{"compound": "bromellite (beryllium monoxide)", "system": "uniaxial [11-20] strain of +1%", "method": "r2SCAN", "lattice constant a [Å]": 2.696, "c [Å]": 4.370, "density ρ [g/cm³]": 3.001, "mean nearest-neighbour (NN) spacing [Å]": 1.645, "minimum first-shell coordination distance d_min of Be [Å]": 1.645, "maximum distance from Be to its first-shell neighbors [Å]": 1.653, "experiment": "unstrained BeO (wurtzite, P63mc): a = 2.698, c = 4.379 Å, density = 3.03 g/cm³"}
{"compound": "O9 Sc4 V2", "space_group": "P-3c1", "method": "r²SCAN+U", "number of electrons in occupied 3d states per Sc atom": 1.2, "normalized first moment of the occupied Sc 3d projected density of states about the VBM [eV]": -4.32, "number of electrons in occupied 3d states per V atom": 3.1, "normalized first moment of the occupied V 3d projected density of states about the VBM [eV]": -2.22, "number of electrons in occupied 2p states per O atom": 5.0, "normalized first moment of the occupied O 2p projected density of states about the VBM [eV]": -3.85}
{"compound": "Ir2 Sn4 Sr3", "space_group": "C2/m", "system": "193Ir Mössbauer spectrum", "method": "r2SCAN", "isomer shift at Ir nuclei with respect to a metallic Ir absorber [mm/s]": -0.49}
{"compound": "Ca4PdN", "space_group": "C2/c", "method": "r2SCAN", "L*": 65, "CIELAB red-green coordinate a*": 4, "CIE b*": 12, "chroma (C*_ab)": 13}
{"compound": "F6 Nb1 Rb2", "space_group": "P-3m1", "system": "(0001) slab, Rb-terminated, with 3 F beneath", "method": "r2SCAN", "mean tensile surface stress (τ_11 + τ_22)/2 [N/m]": 0.0}
{"compound": "AgTaO3 (silver tantalate)", "space_group": "R-3", "method": "r2SCAN", "electron eff. mass (ab plane) [mₑ]": 1.8, "electron effective mass m_e* along the c direction [mₑ]": 0.43}
{"compound": "Ca1 F12 Ta2", "space_group": "R-3", "method": "r²SCAN+rVV10", "mean atomic volume [A^3/atom]": 14.2}
{"compound": "NiInGa", "space_group": "F-43m", "method": "r2SCAN", "number of electrons in occupied 3d states per Ni atom": 8.9, "mean energy of the filled nickel 3d states measured from the Fermi level [eV]": -1.89, "number of electrons in occupied 5s states per In atom": 1.1, "mean energy of the filled indium 5s states measured from the Fermi level [eV]": -5.87, "number of electrons in occupied 5p states per In atom": 2.0, "mean energy of the filled indium 5p states measured from the Fermi level [eV]": -3.70}
{"compound": "Ni1 Pd1 Ta1 Ti1", "space_group": "P4mm", "method": "r2SCAN", "number of electrons in occupied 4d states per Pd atom": 9.2, "mean energy of the filled palladium 4d states measured from the Fermi level [eV]": -3.63}
{"compound": "Cr1 Rh1 Ta1 Ti1", "space_group": "P4mm", "method": "r2SCAN", "L*": 81, "CIELAB red-green coordinate a*": -2, "CIE b*": 6, "chroma (C*_ab)": 6}
{"compound": "Bi2 Cs2 Mg1 Sr1", "space_group": "P-4m2", "method": "HSE06", "minimum optical phonon frequency ω_min at the Γ point (imaginary modes negative) [1/cm]": 38.90}
{"compound": "Al3 Si4 Y2", "space_group": "Cmce", "method": "r2SCAN", "number of electrons in occupied 4d states per Y atom": 2.2, "mean energy of the filled yttrium 4d states measured from the Fermi level [eV]": -3.34, "number of electrons in occupied 3p states per Al atom": 2.0, "mean energy of the filled aluminum 3p states measured from the Fermi level [eV]": -5.27, "number of electrons in occupied 3p states per Si atom": 2.9, "mean energy of the filled silicon 3p states measured from the Fermi level [eV]": -3.57}
{"compound": "Ag14Mg2Te9", "space_group": "P-1", "method": "r²SCAN+rVV10 shifted to the HSE06 gap", "RI at 589 nm (36° from the c axis)": 3.46, "refractive index n at 22° from [100] (λ = 589 nm)": 3.70, "RI at 589 nm (55° from the c axis)": 4.13}
{"compound": "ZrRu4Al3", "space_group": "P4/mmm", "method": "r2SCAN", "Zr 4d PDOS at E_F (states/eV/Zr atom)": 0.20, "Ru 4d PDOS at E_F (states/eV/Ru atom)": 1.18, "Al 3p PDOS at E_F (states/eV/Al atom)": 0.18}
{"compound": "In1 La1 Se2 Te1 Zn1", "space_group": "Pm", "method": "AM05+U", "calculated band-gap energy [eV]": 0.97}
{"compound": "Ni1 Pb3 Y5", "space_group": "P6_3/mcm", "method": "r2SCAN", "L*": 74, "CIELAB red-green coordinate a*": 0.00, "CIE b*": -4, "chroma (C*_ab)": 4}
{"compound": "FePd6Sb", "space_group": "P4/mmm", "method": "r2SCAN", "average Bader volume per Fe atom [Å³]": 11.0, "average Bader volume per Pd atom [Å³]": 15.7, "average Bader volume per Sb atom [Å³]": 17.0}
{"compound": "Ag3 Ba6 Ir1", "space_group": "P2_1/c", "method": "r2SCAN", "plasma energy ħω_p [eV]": 1.45, "v_F,rms [×10⁵ m/s]": 2.40, "ρ_0 × λ [×10⁻¹⁶ Ω m²]": 60.4, "lowest Drude plasma frequency [eV]": 1.27, "highest plasma frequency ω_p in any direction [eV]": 1.63, "best-axis ρλ [×10⁻¹⁶ Ω m²]": 48.2}
{"compound": "GaAl2As3", "space_group": "Cc", "system": "at 600 K", "method": "r2SCAN", "a-axis lattice thermal conductivity [W/m·K]": 18, "κ_ph ∥ b [W/m·K]": 17, "lattice thermal conductivity along [001] [W/m·K]": 18}
{"compound": "As1 N1 O1 U2", "space_group": "P3m1", "method": "r2SCAN", "absorptive part of the interband relative permittivity at 3 eV": 9.7, "absorptive part of the interband relative permittivity at 5 eV": 5.6}
{"compound": "ScPtAg2", "space_group": "I4/mmm", "method": "r2SCAN", "absorptive part of the interband relative permittivity at 0.5 eV": 8.5, "absorptive part of the interband relative permittivity at 0.75 eV": 9.0, "absorptive part of the interband relative permittivity at 1 eV": 12, "absorptive part of the interband relative permittivity at 1.25 eV": 14, "absorptive part of the interband relative permittivity at 1.5 eV": 14, "absorptive part of the interband relative permittivity at 2 eV": 21}
{"compound": "Rb3As (trirubidium arsenide)", "space_group": "P6_3/mmc", "system": "mobile electrons", "method": "r²SCAN with spin–orbit coupling", "remark": "The undoped crystal's own electrons and holes change the coefficient by 10 μV/K or more up to 10¹⁸ per cm³ at 300 K, up to 10¹⁹ at 600 K and up to 10¹⁹ at 900 K, and the second set's often at heavier doping and lower temperature too. Those values hang on the gap, and on giving electrons and holes the same relaxation time. r2SCAN usually makes a gap too narrow. HSE06 gives these bands a gap of 0.39 eV", "Seebeck coefficient α for a doping density of 1e+18/cm³ at 300 K [uV/K]": -230, "Seebeck coefficient α for a doping density of 1e+19/cm³ at 300 K [uV/K]": -96, "Seebeck coefficient α for a doping density of 1e+20/cm³ at 300 K [uV/K]": -30}
{"compound": "Ca1 Mg1 Te2", "space_group": "R-3m", "system": "valence-band holes", "method": "HSE06 with spin–orbit coupling", "Seebeck coefficient α for a doping density of 1e+18/cm³ at 300 K [uV/K]": 443, "Seebeck coefficient α for a doping density of 1e+19/cm³ at 300 K [uV/K]": 258, "Seebeck coefficient α for a doping density of 1e+20/cm³ at 300 K [uV/K]": 116, "Seebeck coefficient α for a doping density of 1e+21/cm³ at 300 K [uV/K]": 30}
{"compound": "Bi2MgFeO6", "space_group": "R3", "method": "r²SCAN+U", "heat of formation [eV/atom]": -1.68}